Computed values

Q: What does HSE06 give for Cd$_{3}$MgO$_{4}$ in P$\bar{4}$3m (+1.5% strain along [110], no Poisson relaxation) (remark: without LO-TO splitting)?
A: The ω$_{max}$(Γ) is 495 1/cm.

Q: What does HSE06 give for Br substituting for Se (next to 1 La, 3 Na and 2 Y) in Na2LaYSe4 in P2/m (1 in 16)?
A: The calculated largest energy gap near the Fermi level is 2.725 eV and the calculated occupied-unoccupied gap is 0.000 eV.

Task: estimate the r²SCAN+rVV10 result for Hg3GeI2 in Cmce.
Answer: density 7.13 g/cm3, decomposition energy (negative if stable) 52 meV/atom and atomisation energy per atom 1.68 eV/atom

Q: What does r2SCAN give for GaLaSrO$_{4}$ in Cmcm?
A: The magnitude of e²qQ/h at the La site is 65.4 MHz, the highest nuclear quadrupole resonance frequency of lanthanum is 14.0 MHz, the V$_{zz}$ at the Ga nucleus is 4.77 ×10²¹ V/m², the EFG asymmetry (Ga) is 0.01, the magnitude of e²qQ/h at the Ga site is 19.7 MHz and the highest nuclear quadrupole resonance frequency of gallium is 9.87 MHz.

Task: estimate the r2SCAN result for Sn$_{6}$Ru$_{4}$Gd in I$\bar{4}$2m.
Answer: formation enthalpy -0.33 eV/atom

Q: What does r2SCAN give for RuCa$_{2}$B$_{10}$ in Pbam?
A: The mean atoms-in-molecules (AIM) charge on Ca is 1.51 e, the mean atoms-in-molecules (AIM) charge on Ru is -0.13 e and the mean atoms-in-molecules (AIM) charge on B is -0.29 e.

Task: estimate the SevenNet-0 (machine-learned potential) result for hexagonal perovskite BaNiO3 (-3% strain along [0001], no Poisson relaxation).
Answer: lowest q = 0 optical phonon frequency ν$_{opt}$ (minus sign if imaginary) 53.61 1/cm

Task: estimate the r2SCAN result for Ba2HFI2 in P-4m2, No. 115.
Answer: cell volume per atom 29.2 Å³/atom

Task: estimate the DD-RSH-CAM result for the H interstitial (H$_{i}$) in CdMgSe$_{2}$ in P$\bar{4}$m2.
Answer: charge-state transition level (1+/1-) referenced to the VBM 2.32 eV and charge-state transition level (1+/1-) under the CBM 0.88 eV

Q: What does r²SCAN with HSE06 band edges give for P incorporated on the Si sublattice (P$_{Si}$) in ZnAg$_{2}$SiSe$_{4}$ in I$\bar{4}$?
A: The zero-phonon transition energy for hole capture by the q = 0 defect is 1.42 eV, the d$_{FC}$ (hole capture, initial charge state 0) is 0.38 eV, the mean phonon energy of the q → q + 1 hole-capture transition with q = 0 is 21 meV, the lower-bound estimate of the Huang–Rhys parameter S for hole trapping in charge state 0 is 17.8, the classical NMP hole-capture barrier (initial charge state 0) is 0.71 eV and the PL peak position for radiative hole capture by the 0 charge state is 1.04 eV.

Task: estimate the r2SCAN result for IrZnLa$_{2}$O$_{6}$ in R$\bar{3}$.
Answer: shear elastic modulus 56.0 GPa, Young modulus 151 GPa, transverse contraction ratio 0.35, density 8.40 g/cm3, hydrostatic bulk modulus 169 GPa and universal anisotropy index A^U 0.28

Task: estimate the PET-OMat-S (machine-learned potential) result for Ga$_{5}$RhSc in P4/mmm.
Answer: VRH shear modulus G 40.06 GPa, VRH-averaged elastic modulus E 104.5 GPa, elastic tensor component C$_{11}$ 148.2 GPa, elastic tensor component C$_{12}$ 40.00 GPa, elastic tensor component C$_{13}$ 68.35 GPa and elastic tensor component C$_{33}$ 153.3 GPa

Task: estimate the r2SCAN result for CuCaO$_{2}$ in C2/m.
Answer: hole mass along the b-axis 1.1 m₀ and effective mass of holes at 5° to the c-axis 19 m₀

Task: estimate the r2SCAN result for EuFrF$_{3}$ in Pm$\bar{3}$m.
Answer: ε$_{2}$^inter(0.5 eV) 0.07, ε$_{2}$^inter(0.75 eV) 0.06, ε$_{2}$^inter(1 eV) 0.07, ε$_{2}$^inter(1.25 eV) 0.08, ε$_{2}$^inter(1.5 eV) 0.10 and ε$_{2}$^inter(2 eV) 0.76

Task: estimate the r²SCAN+rVV10 result for U$_{2}$S$_{3}$I$_{2}$ in C2/m.
Answer: net spin moment 0.57 μB per atom

Q: What does r2SCAN give for FeTiAs in P4/nmm?
A: The Ti 3d partial density of states at the Fermi level per eV per Ti atom is 0.46, the Fe 3d partial density of states at the Fermi level per eV per Fe atom is 0.23, the As 4s partial density of states at the Fermi level per eV per As atom is 0.006 and the As 4p partial density of states at the Fermi level per eV per As atom is 0.039.

Q: What does r2SCAN give for chalcopyrite MgSiAs$_{2}$(101) (terminated by half a plane of As, with Mg beneath, from the bulk band edges)?
A: The surface ionization potential is 4.83 eV.

Q: What does PBEsol give for Pb incorporated on the Ta sublattice (Pb$_{Ta}$) in A15 SnTa$_{3}$ (1/24 substitution)?
A: The average DOS within approximately ±0.4 eV of the Fermi level is 0.764 states/eV per atom.

Task: estimate the r²SCAN+rVV10 with HSE06 band edges result for F incorporated on the Se sublattice (F$_{Se}$) in Y$_{2}$Se$_{3}$ in Fddd (32h site at (0.12, 0.37, 0.21), under the most favorable growth conditions for the defect).
Answer: formation energy for E$_{F}$ in the middle of the band gap 0.52 eV

Task: estimate the MS1 result for Ge$_{2}$ZrSnO$_{6}$ in Pm.
Answer: hole eff. mass (directional harmonic avg.) 1.912 m₀

Q: What does HSE06 give for ZnBe2N2 in P-3m1?
A: The calculated smallest direct gap is 5.11 eV, the density is 4.85 g/cm3 and the decomposition energy (negative if stable) is 102 meV/atom.

Q: What does r²SCAN with spin–orbit coupling give for valence-band holes in La$_{2}$BaO$_{4}$ in Fd$\bar{3}$m?
A: The thermoelectric power (TEP) at 900 K with doping of 1e+18 per cubic centimetre is 838 uV/K, the thermoelectric power (TEP) at 900 K with doping of 1e+19 per cubic centimetre is 640 uV/K, the thermoelectric power (TEP) at 900 K with doping of 1e+20 per cubic centimetre is 442 uV/K and the thermoelectric power (TEP) at 900 K with doping of 1e+21 per cubic centimetre is 245 uV/K.

Task: estimate the r2SCAN result for TaNO in C2/m (under biaxial strain of -2.4% in the (001) plane).
Answer: lowest q = 0 optical phonon frequency ν$_{opt}$ (minus sign if imaginary) 83.21 1/cm, orientationally averaged electronic relative permittivity ε$_{r}$,∞ 6.644 and mean long-wavelength refractive index 2.578

Q: What does r²SCAN+rVV10 give for AgYBaTe$_{3}$ in Cmcm?
A: The root-mean-square displacement of silver atoms along a at 298 K is 0.144 Å, the b-axis RMS displacement of Ag at 298 K is 0.137 Å, the rms thermal displacement of Ag atoms parallel to c at 298 K is 0.135 Å, the root-mean-square displacement of barium atoms along a at 298 K is 0.101 Å, the b-axis RMS displacement of Ba at 298 K is 0.122 Å and the rms thermal displacement of Ba atoms parallel to c at 298 K is 0.141 Å.